First-principles data

[r2SCAN+rVV10] zinc antimonite (I222, #23): net moment = 0.0 μB per atom